We ran DFT-r2SCAN on LaAu2InGe in P4/nmm and found that its cell volume V (10 atoms) is 223.4 Å³.
We ran DFT-r2SCAN on Ti3Sn in Fm-3m and found that its cell volume V (Z = 4) is 287.1 Å³.
We ran CHGNet 0.3.0 (machine-learned potential) on Ge5Si3 in P3m1 and found that its cell volume V is 180.0 Å³ and its number of formula units Z is 1.
We ran DFT-r2SCAN on Ca2Zn3 in Immm and found that its cell volume V (10 atoms) is 224.1 Å³ and its volume per atom is 22.41 Å³.
When Ti15Sn8SiO48 in C2 is calculated with r2SCANh, the cell volume V (144 atoms) is 1519 Å³.
When VSbCl in P3m1 is calculated with PBE+D3(BJ) (remark: not the ground state), the cell volume V (3 atoms) is 61.47 Å³.
When Y2Ni2Si2C in C2/m is calculated with DFT-r2SCAN, the cell volume V (14 atoms) is 216.4 Å³.
When SiGe in C2/m is calculated with DFT-PBE, the cell volume V is 530.2 Å³ and the number of formula units Z is 12.
When Eu2(C4O4)2(C2O4)·4H2O in P21/c is calculated with r2SCAN+rVV10, the cell volume V is 802.1 Å³ and the number of formula units Z is 2.
When B2TeF6 in P21 is calculated with r2SCAN+rVV10, the cell volume V (36 atoms) is 612.4 Å³.
When LiBiO3 in R-3 is calculated with r2SCAN+rVV10, the cell volume V (hexagonal axes) is 365.4 Å³ and the number of formula units Z is 6.
When Hf2GeSiO8 in I-4 is calculated with DFT-PBEsol, the cell volume V (24 atoms) is 237.6 Å³.
We ran rev-vdW-DF2 on MoSnS4 in P-3m1 and found that its cell volume V is 120.9 Å³, its number of atoms in the cell is 6 and its volume per atom is 20.16 Å³.
When PbVGe2 in P4/mmm is calculated with optB86b-vdW, the cell volume V (Z = 1) is 95.49 Å³.
We ran DFT-r2SCAN on RaSr3 in Fm-3m and found that its cell volume V is 954.6 Å³ and its number of atoms in the cell is 16.
When Pt3TeSe5 in R3 is calculated with rVV10, the cell volume V (hexagonal axes, Z = 3) is 610.2 Å³.